Calculations on EuAg4Sb2 (space group R-3m) with r²SCAN yield a softest optical mode frequency at q = 0 (negative if unstable) of 47.73 1/cm.
With r²SCAN, we obtain for orthorhombic Mn₅Si (space group Amm2) a Mn 3d contribution to N(E_F) in states per eV per Mn atom of 0.47 and a Si 3p contribution to N(E_F) in states per eV per Si atom of 0.25.
Calculations on cubic RuYb₂H₆ (space group Fm3̄m) with r²SCAN yield an average QTAIM atomic volume of Yb of 15.5 Å^3, an average QTAIM atomic volume of Ru of 16.0 Å^3 and an average QTAIM atomic volume of H of 7.2 Å^3.
With HSE06, we obtain for tetragonal CuCaPN (space group P4/nmm) a density of states within about 0.2 eV of the Fermi energy of 0.161 states/eV per atom.